According to PET-OMAD-S (machine-learned potential), BeCdZnS3 (space group Cm) has a unit cell volume of 230.2 Å³ and a number of formula units Z of 2. At the r2SCAN meta-GGA level, Mn2CoSi3 (space group P3) shows a unit cell volume of 272.4 Å³ and a number of formula units Z of 4. At the rev-vdW-DF2 level, alpha-SnO shows a unit cell volume of 71.65 Å³ and a number of atoms in the cell of 4. According to DFT (PBEsol), CaAuAs (space group P-6m2) has a unit cell volume (3 atoms) of 66.67 Å³. According to rigid-ion Morse (force field), beta-Al2TiO5 (remark: doubtful: it relaxed to a cell whose proportions differ from the given one's by over 8%) has a volume of the conventional unit cell (Z = 4) of 327.2 Å³. According to PET-MAD-S 1.6 (machine-learned potential), BaCaTe2 (space group R3m) has a unit cell volume (hexagonal axes) of 453.4 Å³ and a number of atoms in the cell of 12. At the DFT (PBEsol) level, Pb2BiNbO6 (space group Pmm2) shows a conventional cell volume of 167.1 Å³ and a number of atoms in the cell of 10. At the EAM (force field) level, Ta2Mo (space group P-3m1) shows a unit cell volume (6 atoms) of 102.6 Å³ and a volume per atom of 17.11 Å³. According to SG4, SrPdCuGe2 (space group I-4m2) has a conventional cell volume (10 atoms) of 187.6 Å³. According to r2SCAN meta-GGA, Na3CuTa4O12 (space group P4_2/nmc) has a unit-cell volume (Z = 2) of 456.4 Å³ and a volume per atom of 11.41 Å³. According to DFT-LDA, HgZnSSe (space group P3m1) has a unit-cell volume of 185.5 Å³ and a number of atoms in the cell of 8. According to PET-MAD-S 1.6+D3(BJ) (machine-learned potential), CdHg4S5 (space group F222) has a volume of the unit cell of 1023 Å³ and a number of formula units Z of 4.